Computed values

At the r²SCAN level, CuSe [P-3m1] shows a unit cell volume of 157.5 Å³, a number of formula units Z of 4 and a volume per atom of 19.69 Å³.

At the GFN1-xTB (tight binding) level, AsIn3P2 [Pmn21] shows a volume of the unit cell of 324.4 Å³ and a number of atoms in the cell of 12.

At the vdW-DF3-opt2 level, CaTaO2N [Pmc21] shows a conventional cell volume (20 atoms) of 244.8 Å³.

At the r²SCAN level, Cd2Se3Zn [P3m1] shows a unit cell volume of 160.5 Å³ and a number of atoms in the cell of 6.

At the r²SCAN level, Cl3MgTl [Pnma] shows a unit cell volume of 500.6 Å³ and a number of formula units Z of 4.

According to GGA-PBE, Al has a unit-cell volume of 65.83 Å³ and a number of atoms in the cell of 4.

According to r2SCAN+rVV10, In2S2Te [I41md] has a cell volume of 619.6 Å³, a number of formula units Z of 4 and a volume per atom of 30.98 Å³.

According to r2SCAN+U, As2O9Pb2V [P21/c] has a unit cell volume of 748.7 Å³, a number of atoms in the cell of 56 and a volume per atom of 13.37 Å³.

At the DFT-LDA level, CaCl4Ge [C2/m] shows a volume of the conventional unit cell of 292.4 Å³ and a number of formula units Z of 2.

According to r²SCAN, Ag4Mo5O17 [P-1] has a cell volume of 720.2 Å³ and a number of formula units Z of 2.

At the PET-OMAD-S (machine-learned potential) level, B3P2Bi [P3m1] shows a unit-cell volume (12 atoms) of 170.2 Å³ and a volume per atom of 14.18 Å³.

According to DFT-LDA, Pb2SeTe [R-3m] has a unit cell volume (hexagonal axes) of 707.1 Å³ and a number of formula units Z of 6.

According to r²SCAN, InGa2AlO6 [C2/c] has a cell volume of 440.4 Å³ and a number of formula units Z of 4.

According to SCAN, SnGeS3 [P21/c] has a unit cell volume (Z = 4) of 522.2 Å³.

At the r2SCAN+rVV10 level, Bi2GaIn [I-42d] shows a volume of the unit cell of 552.3 Å³ and a number of formula units Z of 4.

At the GGA-PBEsol level, O6SeSnSr [P312] shows a unit cell volume (9 atoms) of 122.9 Å³.

At the rev-vdW-DF2 level, Hf4WSe6Te4 [P3m1] shows a unit cell volume of 386.9 Å³ and a number of atoms in the cell of 15.

At the HSE level, As2PSc4Se [P4/mmm] shows a unit cell volume (8 atoms) of 158.7 Å³.

According to MACE-MPA-0 (machine-learned potential), TiN [Pm-3m] has a unit cell volume (6 atoms) of 70.25 Å³.

At the r²SCAN level, Zn3MoO6 [P-421m] shows a unit-cell volume of 234.4 Å³ and a number of atoms in the cell of 20.

At the r2SCAN+rVV10 level, C15H11NO4S [P-1] shows a volume of the unit cell (64 atoms) of 615.7 Å³.

At the HSEsol level, cubic BaSnO3 [Pm-3m] shows a volume of the unit cell of 68.30 Å³ and a number of formula units Z of 1.

According to HSE06+D3, HfSSe5Zr2 [Cm] has a unit cell volume of 456.7 Å³, a number of atoms in the cell of 18 and a volume per atom of 25.37 Å³.

According to OFR2, hcp Ir [P63/mmc] has a conventional cell volume of 28.41 Å³ and a number of atoms in the cell of 2.

At the r²SCAN level, BiO4Te [Cc] shows a cell volume V of 673.4 Å³, a number of atoms in the cell of 48 and a volume per atom of 14.03 Å³.

According to r2SCAN+rVV10, BF6Tl [P21/c] has a volume of the unit cell (Z = 4) of 394.9 Å³.

According to GGA-PBE, Al5Co2Pd11 [C2/m] has a unit cell volume (Z = 2) of 518.0 Å³.

At the SevenNet-l3i5 (machine-learned potential) level, BiF6Rb3 [R3] shows a cell volume (hexagonal axes) of 691.4 Å³ and a number of formula units Z of 3.

According to OFR2, Hg2CuTi-type CuMn2Si (remark: doubtful) has a cell volume V (Z = 4) of 182.1 Å³.

At the r²SCAN level, AsGa2Sb [R3m] shows a unit cell volume (hexagonal axes, 24 atoms) of 618.7 Å³.

According to r²SCAN, In3MgO [Pm-3m] has a conventional cell volume of 110.5 Å³ and a number of formula units Z of 1.

According to r²SCAN, Ge3W2 [I4/mmm] has a unit cell volume of 151.3 Å³ and a number of atoms in the cell of 10.